Calculations on YbTl [Pm3̄m, #221] with r2SCAN meta-GGA yield a real part of the relative permittivity at 633 nm of -7.7 and an imaginary part of the dielectric function at 633 nm of 19.
Calculations on LaRhIr₂Ga₄ [R3̄m, #166] with r2SCAN meta-GGA yield a real part of the relative permittivity at 633 nm of 0.57 and an imaginary part of the dielectric function at 633 nm of 16.